First-principles data

At the r2SCAN+rVV10 level, SrLaAgS3 in P21/m shows a splitting of the top two valence bands of 0.23 eV.

At the r2SCAN+rVV10 shifted to the HSE06 gap level, AgAlSnTe4 in I-4 shows a RI (long-wavelength limit) of 3.05, an electronic dielectric constant of 9.33, an index of refraction n for 589 nm light of 4.09, an optical anisotropy Δn in the long-wavelength limit of 0.018, a birefringence value (Δn) at λ = 589 nm of 0.039 and a direct absorption edge (α = 1 μm⁻¹) of 1.65 eV.

At the r²SCAN level, Na3SrB5O10 in P-1 shows an energy above the convex hull of 0.0 meV atom⁻¹, a cohesive energy (E_coh) of 6.00 eV per atom and a volumetric mass density of 2.78 g/cm3.

According to HSE, FeO3 in C2/m has a highest Fe on-site moment magnitude within atom-centered spheres of 3.15 μ_B and a highest O on-site moment magnitude within atom-centered spheres of 0.55 μ_B.

According to PET-OMat-S (machine-learned potential), Ti3Sn in Pm-3m (remark: without LO-TO splitting) has a highest phonon wavenumber at q = 0 (without LO–TO splitting) of 231 cm-1.

According to r2SCAN+U+rVV10, MnAl2Br2Cl6 in C2/m has an average spin moment per Mn atom including induced moments of 5 μ_B.

At the r²SCAN level, Ca3Si4 in Immm shows a resistivity–mean free path product along the worst axis of 29.5 ×10⁻¹⁶ Ω m².

At the WC level, a (111)-oriented slab of Sr2Rh (about 8 Å thick, with Na for the outermost Sr) shows an ionization potential (IP) of 3.16 eV.

According to r2SCAN with HSE06 band edges, the H interstitial (H_{i}) in Sr2Zn2O2SeS in P3m1 (in the growth that favours it most) has a ΔHf (EF = E_VBM + Eg/2) of 1.01 eV.

According to r2SCAN with HSE06 band edges, a substitutional N impurity at the O site (N_{O}) in Ga3O3(PO4) in R3m (site 3a at 0 0 0.82) has a charge-state transition level (+/0) referenced to the VBM of 1.25 eV, a charge-state transition level (+/0) under the CBM of 4.18 eV, a charge-state transition level (0/−) referenced to the VBM of 1.96 eV and a charge-state transition level (0/−) under the CBM of 3.47 eV.

At the r²SCAN level, Na4Al3Si3O12I in P-43n shows a most intense Raman peak of 447 cm-1, an area percentage of the strongest Raman peak of 35, a scattering efficiency per unit path length and solid angle of the strongest Raman peak of 13 ×10⁻⁹ per cm per sr, a sum of the scattering efficiencies of all Raman lines of 36 ×10⁻⁹ per cm per sr and a mean optical dielectric constant of 2.35.

According to r2SCAN+rVV10, LaZnGeBr in R-3m has an E_form of -1.15 eV per atom.

At the HSE06 with spin–orbit coupling level, negative charge carriers (e⁻) in tetragonal bismuth oxybromide shows a max. power factor/τ (T = 300 K) of 4.4 ×10¹⁰ W/(m K² s), a max. power factor/τ (T = 600 K) of 14 ×10¹⁰ W/(m K² s) and a max. power factor/τ (T = 900 K) of 24 ×10¹⁰ W/(m K² s).

At the HSE06 with spin–orbit coupling level, negative charge carriers (e⁻) in Ca6Sn2NF in Fm-3m shows a max. power factor/τ (T = 300 K) of 4.8 ×10¹⁰ W/(m K² s), a max. power factor/τ (T = 600 K) of 13 ×10¹⁰ W/(m K² s) and a max. power factor/τ (T = 900 K) of 22 ×10¹⁰ W/(m K² s).

At the r2SCAN+rVV10 shifted to the HSE06 gap level, K3CdBr5 in I4/mcm shows a RI (long-wavelength limit) of 1.74, an electronic dielectric constant of 3.04, an index of refraction n for 589 nm light of 1.78, an optical anisotropy Δn in the long-wavelength limit of 0.022, a birefringence value (Δn) at λ = 589 nm of 0.024 and an Abbe number of 30.

At the HSE level, BaCu2GeTe4 in Ama2 shows a calculated band gap of 0.47 eV.